First-principles data

When SmCuZnGe2 [P4/nmm] is calculated with r2SCAN, the calculated density is 7.85 g/cm³, the decomposition energy (negative if stable) is 43 meV per atom and the density of states at the Fermi level is 0.43 per eV per atom.
When CoNi2O6Te [R-3, rhombohedral] is calculated with r2SCAN, the calculated density is 6.36 g/cm³ and the atomisation energy per atom is 4.50 eV/atom.
We ran r2SCAN on KO9VW2 [Cmm2, orthorhombic] and found that its calculated density is 5.56 g/cm³, its decomposition energy (negative if stable) is 18 meV per atom and its atomisation energy per atom is 6.01 eV/atom.
We ran r2SCAN+U on Cs2CaMnF6 [P4/mmm] and found that its calculated density is 4.54 g/cm³.
We ran r2SCAN on IrOsTa2 [I4/mmm, tetragonal] and found that its calculated density is 19.35 g/cm³, its atomisation energy per atom is 8.23 eV/atom and its density of states at the Fermi level is 0.93 per eV per atom.
We ran r2SCAN on Lu2Sn2O7 [Fd-3m] and found that its calculated density is 8.50 g/cm³, its decomposition energy (negative if stable) is -18 meV per atom and its atomisation energy per atom is 5.98 eV/atom.
We ran r2SCAN+rVV10 on BeI12Zr6 [R-3, rhombohedral] and found that its calculated density is 5.54 g/cm³, its decomposition energy (negative if stable) is -46 meV per atom and its atomisation energy per atom is 4.06 eV/atom.
When double perovskite MgO6Sr2U is calculated with r2SCAN, the calculated density is 6.42 g/cm³, the decomposition energy (negative if stable) is 9 meV per atom and the atomisation energy per atom is 6.09 eV/atom.
When GaNV3 [Cmcm, orthorhombic] is calculated with r2SCAN, the calculated density is 6.64 g/cm³, the decomposition energy (negative if stable) is 4 meV per atom, the atomisation energy per atom is 5.10 eV/atom and the density of states at the Fermi level is 0.49 per eV per atom.
When Ge2Ir2La [I4/mmm, tetragonal] is calculated with r2SCAN, the calculated density is 11.86 g/cm³, the decomposition energy (negative if stable) is 10 meV per atom, the atomisation energy per atom is 6.05 eV/atom and the density of states at the Fermi level is 0.31 per eV per atom.
We ran r2SCAN on Cd2O4Si [Fddd, orthorhombic] and found that its calculated density is 6.01 g/cm³, its decomposition energy (negative if stable) is -13 meV per atom and its atomisation energy per atom is 4.67 eV/atom.
When KMnSb [P4/nmm, tetragonal] is calculated with PBE, the calculated density is 4.08 g/cm³, the decomposition energy (negative if stable) is 58 meV per atom and the atomisation energy per atom is 2.73 eV/atom.
We ran r2SCAN on ThPt2Cu [R-3m] and found that its calculated density is 15.70 g/cm³, its decomposition energy (negative if stable) is 151 meV per atom, its atomisation energy per atom is 6.14 eV/atom and its density of states at the Fermi level is 0.49 per eV per atom.
When B2F8Pb [P-3m1, trigonal] is calculated with r2SCAN+rVV10, the calculated density is 4.32 g/cm³, the decomposition energy (negative if stable) is 21 meV per atom and the atomisation energy per atom is 5.06 eV/atom.
We ran r2SCAN on ZnSe2S [Ama2] and found that its calculated density is 4.09 g/cm³, its decomposition energy (negative if stable) is 245 meV per atom and its atomisation energy per atom is 2.62 eV/atom.
When RbAuF3 [Pm-3m] is calculated with r2SCAN, the calculated density is 6.47 g/cm³, the decomposition energy (negative if stable) is 149 meV per atom, the atomisation energy per atom is 3.16 eV/atom and the density of states at the Fermi level is 0.23 per eV per atom.
When BOsW2 [Pnma, orthorhombic] is calculated with PBE, the calculated density is 18.04 g/cm³, the decomposition energy (negative if stable) is 88 meV per atom, the atomisation energy per atom is 7.99 eV/atom and the density of states at the Fermi level is 0.57 per eV per atom.
We ran PBE on Sr3Pt [I4/mcm] and found that its calculated density is 5.30 g/cm³, its decomposition energy (negative if stable) is 273 meV per atom, its atomisation energy per atom is 2.85 eV/atom and its density of states at the Fermi level is 0.95 per eV per atom.
We ran r2SCAN on Cu6O8Sc [Fm-3m, cubic] and found that its calculated density is 4.90 g/cm³, its decomposition energy (negative if stable) is 12 meV per atom, its atomisation energy per atom is 4.58 eV/atom and its density of states at the Fermi level is 0.10 per eV per atom.
When CsHfO3Rb [Cmcm, orthorhombic] is calculated with r2SCAN+rVV10, the calculated density is 5.88 g/cm³, the decomposition energy (negative if stable) is 22 meV per atom and the atomisation energy per atom is 5.54 eV/atom.
We ran r2SCAN on CsLiMnTe2 [I-4m2] and found that its calculated density is 4.56 g/cm³ and its atomisation energy per atom is 3.11 eV/atom.
We ran PBE on KSnY [Pnma, orthorhombic] and found that its calculated density is 3.80 g/cm³ and its atomisation energy per atom is 3.09 eV/atom.
When SnSrZn [P6_3/mmc, hexagonal] is calculated with r2SCAN, the calculated density is 5.33 g/cm³, the atomisation energy per atom is 2.80 eV/atom and the density of states at the Fermi level is 0.127 per eV per atom.
We ran r2SCAN+U on MnF2 [Fm-3m] and found that its calculated density is 4.45 g/cm³. When MnF2 (tetragonal, P42/mnm) is measured, the density is 3980 kg/m³ (298 K).